[r2SCAN] yttrium silver tungsten oxide YAgW2O8 (P2/c): stiffness coefficient c11 = 216 GPa, stiffness coefficient c12 = 77.0 GPa, stiffness coefficient c13 = 110 GPa, stiffness coefficient c22 = 130 GPa, stiffness coefficient c23 = 73.3 GPa, stiffness coefficient c33 = 194 GPa
[r2SCAN] intermetallic ZrIrCu (Cmcm): stiffness coefficient c11 = 271 GPa, stiffness coefficient c12 = 145 GPa, stiffness coefficient c13 = 159 GPa, stiffness coefficient c22 = 252 GPa, stiffness coefficient c23 = 140 GPa, stiffness coefficient c33 = 271 GPa
[r²SCAN+rVV10] C14H21NO4 (P-1): stiffness coefficient c24 = 4.3 GPa, stiffness coefficient c25 = 0.4 GPa, stiffness coefficient c26 = -0.3 GPa, stiffness coefficient c34 = 0.7 GPa, stiffness coefficient c35 = -1.0 GPa, stiffness coefficient c36 = 1.6 GPa
[r2SCAN] Ag2SrSiSe2S2 (C2): stiffness coefficient c11 = 66.7 GPa, stiffness coefficient c12 = 41.9 GPa, stiffness coefficient c13 = 23.2 GPa, stiffness coefficient c22 = 101 GPa, stiffness coefficient c23 = 37.7 GPa, stiffness coefficient c33 = 56.5 GPa
[r2SCAN] YAgF4 (P4/mmm): stiffness coefficient c11 = 158 GPa, stiffness coefficient c12 = 74.8 GPa, stiffness coefficient c13 = 53.3 GPa, stiffness coefficient c33 = 125 GPa, stiffness coefficient c44 = 19.8 GPa, stiffness coefficient c66 = 47.2 GPa
[r2SCAN] yttrium germanide Y5Ge4 (Cmce): stiffness coefficient c44 = 14.0 GPa, stiffness coefficient c55 = 52.6 GPa, stiffness coefficient c66 = 7.0 GPa
[r²SCAN+U] BaCaFeF7 (P2/c): stiffness coefficient c44 = 20.1 GPa, stiffness coefficient c55 = 21.1 GPa, stiffness coefficient c66 = 35.1 GPa, stiffness coefficient c15 = -3.7 GPa, stiffness coefficient c25 = 7.2 GPa, stiffness coefficient c35 = -3.3 GPa
[r2SCAN] zinc oxide ZnO (P63mc): stiffness coefficient c11 = 210 GPa, stiffness coefficient c12 = 134 GPa, stiffness coefficient c13 = 107 GPa, stiffness coefficient c33 = 236 GPa, stiffness coefficient c44 = 35.9 GPa
[r2SCAN] titanium palladium aluminum carbide Ti3PdAl2C (Fd-3m): stiffness coefficient c11 = 268 GPa, stiffness coefficient c12 = 116 GPa, stiffness coefficient c44 = 103 GPa
[r2SCAN] scandium rhodium phosphide Sc2Rh5P2 (P4/mmm): stiffness coefficient c11 = 302 GPa, stiffness coefficient c12 = 122 GPa, stiffness coefficient c13 = 140 GPa, stiffness coefficient c33 = 287 GPa, stiffness coefficient c44 = 96.7 GPa, stiffness coefficient c66 = 108 GPa
[r²SCAN+rVV10] C10H10Ag3N3O12S2 (Pc): stiffness coefficient c11 = 29.5 GPa, stiffness coefficient c12 = 20.6 GPa, stiffness coefficient c13 = 21.9 GPa, stiffness coefficient c22 = 36.1 GPa, stiffness coefficient c23 = 29.0 GPa, stiffness coefficient c33 = 76.9 GPa
[r2SCAN] wurtz-stannite GaCd2AgS4: stiffness coefficient c11 = 87.8 GPa, stiffness coefficient c12 = 52.0 GPa, stiffness coefficient c13 = 45.6 GPa, stiffness coefficient c22 = 87.5 GPa, stiffness coefficient c23 = 45.8 GPa, stiffness coefficient c33 = 103 GPa